DFT-r2SCAN gives Li$_2$PdRh$_2$O$_6$ [No. 12] an energy above the convex hull of 69 meV per atom, a cohesive energy of 4.37 eV atom⁻¹ and a mass per unit volume of 6.16 g/cm^3.
r2SCAN+rVV10 predicts that C$_{11}$H$_{19}$N$_3$O$_3$ [No. 1] has an energy above the convex hull of 133 meV per atom, a cohesive energy of 4.52 eV atom⁻¹ and a mass per unit volume of 1.35 g/cm^3.
r2SCAN+U gives MgNi$_2$O$_4$ [No. 88] an energy above the convex hull of 33 meV per atom and a mass per unit volume of 4.92 g/cm^3.
DFT-r2SCAN predicts that Na$_2$MgThS$_4$ [No. 10] has an energy above the convex hull of 40 meV per atom, a cohesive energy of 4.52 eV atom⁻¹, a mass per unit volume of 3.96 g/cm^3 and a spin-orbit-corrected formation energy per atom of -1.819 eV atom⁻¹.
DFT-r2SCAN predicts that CuZnF$_5$ [No. 15] has an energy above the convex hull of 41 meV per atom, a cohesive energy of 3.41 eV atom⁻¹ and a mass per unit volume of 4.52 g/cm^3.
DFT-r2SCAN predicts that Bi2CuSbO6 [P21/c] has an energy above the convex hull of 99 meV per atom, a cohesive energy of 4.02 eV atom⁻¹, a mass per unit volume of 8.50 g/cm^3 and a spin-orbit-corrected formation energy per atom of -1.117 eV atom⁻¹.
r2SCAN+rVV10 predicts that Nd$_3$AlS$_6$ [No. 36] (remark: 4f levels left out) has an energy above the convex hull of 16 meV per atom and a mass per unit volume of 4.40 g/cm^3.
DFT-r2SCAN gives Sr$_2$AmO$_4$ [No. 55] an energy above the convex hull of 0.0 meV per atom, a cohesive energy of 5.55 eV atom⁻¹, a mass per unit volume of 7.12 g/cm^3 and a spin-orbit-corrected formation energy per atom of -3.135 eV atom⁻¹.